Calculated properties

formula  space group  method  result
chalcopyrite CdSnP2  I-42d, No. 122  PET-OMAD-S (machine-learned potential)  conventional cell volume (Z = 4) 400.8 Å³
rhombohedral Zr2Mo3Cr  R-3m, No. 166  WC  unit-cell volume (hexagonal axes, Z = 3) 309.0 Å³
orthorhombic MgHg2Se3  Imm2, No. 44  r²SCAN+rVV10  cell volume V (12 atoms) 335.3 Å³
monoclinic SrLaF5  C2/c, No. 15  HSE06  cell volume V 429.5 Å³; number of atoms in the cell 28
trigonal LiAgB2Ge2  P-3m1, No. 164  PBE  unit-cell volume (6 atoms) 88.36 Å³; volume per atom 14.73 Å³
rhombohedral Mg2Cu3Bi  R-3m, No. 166  r²SCAN-L  conventional cell volume (hexagonal axes, Z = 3) 336.8 Å³; volume per atom 18.71 Å³
tetragonal NaMg2AlS4  I-42m, No. 121  r2SCAN  unit-cell volume 362.9 Å³; number of atoms in the cell 16
vacancy-ordered double perovskite Cs2PbCl6  Fm-3m, No. 225  LDA  cell volume V (Z = 4) 1019 Å³; volume per atom 28.30 Å³
hexagonal CsLaAu2Bi2  P63/mmc, No. 194  r2SCAN  cell volume V 409.4 Å³; number of formula units Z 2
cubic ordered Sn0.5Si0.5O2  F-43m, No. 216  PBE  conventional cell volume 546.5 Å³; number of atoms in the cell 24
tetragonal Ti2TaW3Al10  P4mm, No. 99  LDA  volume of the conventional unit cell (Z = 1) 239.0 Å³
AsAgSe2  R-3m  r2SCAN  unit cell volume (hexagonal axes) 257.2 Å³; number of atoms in the cell 12
Zn3PCl3  Pm  r2SCAN  unit cell volume 168.8 Å³; number of atoms in the cell 7
orthorhombic PbBiO2I  Cmcm, No. 63  r2SCAN  unit cell volume 457.2 Å³; number of formula units Z 4
monoclinic Ba2BiAcO6  C2/m, No. 12  r2SCAN  volume of the conventional unit cell (Z = 2) 353.8 Å³
zinc-blende HgTe  -  Stillinger-Weber (force field)  cell volume 269.6 Å³; number of formula units Z 4